First-principles data

We ran r²SCAN+D4 on α-rhombohedral elemental boron and found that its unit cell volume (hexagonal axes, 36 atoms) is 257.9 Å³.
When LuZrCN in R3m is calculated with r²SCAN, the unit cell volume (hexagonal axes, 12 atoms) is 158.4 Å³ and the volume per atom is 13.20 Å³.
When L12 Cu3Ag is calculated with r²SCAN, the unit cell volume (4 atoms) is 51.95 Å³.
When Hf4ZnInN2 (hafnium zinc indium nitride) in P-6m2 is calculated with TM, the unit cell volume is 126.8 Å³, the number of formula units Z is 1 and the volume per atom is 15.85 Å³.
We ran GGA-PBEsol on In2BN3 in Cmc21 and found that its unit cell volume (24 atoms) is 270.8 Å³ and its volume per atom is 11.28 Å³.
When ordered Hf0.5Ti0.5Fe in P4/mmm is calculated with r²SCAN, the unit cell volume (4 atoms) is 55.88 Å³ and the volume per atom is 13.97 Å³.
We ran r²SCAN on Cu3BiSe4 (copper bismuth selenide) in C2/m and found that its unit cell volume is 328.6 Å³, its number of formula units Z is 2 and its volume per atom is 20.54 Å³.
When Y2CoGe2 in C2/m is calculated with GGA-PBE, the unit cell volume (Z = 4) is 398.0 Å³.
When the Dy-V-Al compound DyV4Al8 in I4/mmm is calculated with GGA-PBE, the unit cell volume is 432.1 Å³, the number of formula units Z is 2 and the volume per atom is 16.62 Å³.
We ran r²SCAN+D3(BJ) on In3ScO6 (indium scandium oxide) in R-3 and found that its unit cell volume (hexagonal axes, 60 atoms) is 763.9 Å³ and its volume per atom is 12.73 Å³.
We ran GGA-PBEsol on Ge2Sb2Se5 in Cm and found that its unit cell volume is 452.5 Å³, its number of atoms in the cell is 18 and its volume per atom is 25.14 Å³.
We ran r²SCAN on the Mo-Al compound Mo3Al4 in I4/mmm and found that its unit cell volume is 212.6 Å³ and its number of formula units Z is 2.
We ran GGA-PBE on rock-salt SnTe in Fm-3m and found that its unit cell volume (Z = 4) is 263.0 Å³.
We ran r²SCAN on the Ti-Ni-Pd compound Ti4Ni15Pd in P4/mmm and found that its unit cell volume (Z = 1) is 229.0 Å³ and its volume per atom is 11.45 Å³.
When VRh4Ge2 (vanadium rhodium germanide) in R-3m is calculated with r²SCAN, the unit cell volume (hexagonal axes) is 307.2 Å³ and the number of formula units Z is 3.
We ran GGA-PBEsol on the La-Ir compound La4Ir in Pbcm and found that its unit cell volume is 620.0 Å³ and its number of formula units Z is 4.
We ran GGA-PBEsol on MgCdSSe in P3m1 and found that its unit cell volume is 101.4 Å³ and its number of atoms in the cell is 4.
We ran r²SCAN on YRuO4 (yttrium ruthenium oxide) in P21/c and found that its unit cell volume is 287.0 Å³ and its number of formula units Z is 4.
When Li4Cu2S3 (lithium copper sulfide) in Fmmm is calculated with r²SCAN+rVV10, the unit cell volume is 576.7 Å³ and the number of atoms in the cell is 36.
We ran GGA-PBE on Bi in Im-3m and found that its unit cell volume (2 atoms) is 63.43 Å³.
We ran WC on Cs2Te in Fm-3m and found that its unit cell volume is 674.2 Å³ and its number of atoms in the cell is 12.
When Ti9O17 (titanium oxide) in Cm is calculated with r²SCAN, the unit cell volume is 586.6 Å³, the number of formula units Z is 2 and the volume per atom is 11.28 Å³.
When S (elemental sulfur) in P3221 is calculated with vdW-DF, the unit cell volume is 78.41 Å³ and the number of atoms in the cell is 3.
We ran GAM on the Co-Pd compound CoPd3 in R-3m and found that its unit cell volume (hexagonal axes, 12 atoms) is 179.6 Å³.